Simulation summary

crystal  symmetry  method  result
CuAuCdSiTe4  I-4  r2SCAN+D3(BJ)  volume of the unit cell (Z = 2) 461.1 Å³; volume per atom 28.82 Å³
hexagonal Sc2CS  P63/mmc, No. 194  r2SCAN+rVV10  conventional cell volume (Z = 2) 121.9 Å³
cubic Ca-Pt-Au compound Ca2PtAu  Fm-3m, No. 225  PET-OMAD-S (machine-learned potential)  cell volume V 342.5 Å³; number of formula units Z 4; volume per atom 21.41 Å³
NaYSe2  P-3m1  SevenNet-0 (machine-learned potential)  unit cell volume 105.8 Å³; number of formula units Z 1
cubic Nb-Ir-Rh compound Nb6IrRh  Pm-3, No. 200  PET-OMAD-S (machine-learned potential)  cell volume 133.6 Å³; number of atoms in the cell 8
tetragonal Mo-Pt compound MoPt3  I4/mmm, No. 139  r2SCAN  cell volume (Z = 2) 121.3 Å³
monoclinic yttrium manganese carbide (Y2Mn2C3)  C2/m, No. 12  r2SCAN  volume of the conventional unit cell (14 atoms) 187.3 Å³
tetragonal lead gallium vanadium oxide (Pb2GaVO6)  P4/mmm, No. 123  PBEsol  unit cell volume (10 atoms) 116.1 Å³
monoclinic hafnium tantalum vanadium carbide (Hf2Ta3VC4)  C2, No. 5  HISS+SOC  unit cell volume 262.1 Å³; number of atoms in the cell 20; volume per atom 13.11 Å³
stage-2 LiC12  -  rev-vdW-DF2  volume of the conventional unit cell (Z = 1) 110.8 Å³
monoclinic lanthanum iron rhodium oxide (La2FeRhO6)  P21/c, No. 14  r2SCAN+U  unit cell volume 246.8 Å³; number of formula units Z 2
hexagonal Ni-In-Ga compound Ni3InGa2  P6/mmm, No. 191  r2SCAN  unit cell volume 88.62 Å³; number of atoms in the cell 6
monoclinic La-Ru-Ir-Pd compound La8RuIrPd2  P2/m, No. 10  r2SCAN  unit cell volume 389.4 Å³; number of formula units Z 1
cubic Y-Zr-Li compound YZrLi2  Fm-3m, No. 225  HSE06  volume of the conventional unit cell (16 atoms) 354.7 Å³
Ca4MgSn3  I4/mcm  r2SCAN  cell volume V 913.6 Å³; number of atoms in the cell 32
Ta3Mn8Cd  P3m1  MACE-MPA-0 (machine-learned potential)  cell volume V (Z = 1) 159.0 Å³